Simulation summary

Task: estimate the DFT (r2SCAN) result for chalcopyrite AgAlSe2 [I-42d] (at 300 kelvin).
Answer: frequency at which the normalised accumulated lattice thermal conductivity reaches 50% 31 cm-1 and frequency at which the normalised accumulated lattice thermal conductivity reaches 90% 143 cm-1